Computed values

* TiBe5 (P6/mmm): r2SCAN volume of the unit cell (Z = 1) 56.34 Å³
* HfSiSe4 (No. 115): SevenNet-0 (machine-learned potential) volume of the unit cell (Z = 1) 135.3 Å³, volume per atom 22.55 Å³
* PbCd2STe2 (Imm2): r2SCAN volume of the unit cell (12 atoms) 423.1 Å³
* Mg2LaMnAl2 (No. 63): PBE volume of the unit cell 529.0 Å³, number of formula units Z 4, volume per atom 22.04 Å³
* WTiSi2 (No. 166): LDA volume of the unit cell (hexagonal axes, Z = 3) 184.2 Å³, volume per atom 15.35 Å³
* In2TeSe (No. 160): rev-vdW-DF2 volume of the unit cell (hexagonal axes, 12 atoms) 395.9 Å³
* CsTlCdTe3 (No. 9): r2SCAN+rVV10 volume of the unit cell 3915 Å³, number of atoms in the cell 96
* SrTi(PO4)2 (No. 12): r2SCAN volume of the unit cell 310.6 Å³, number of atoms in the cell 24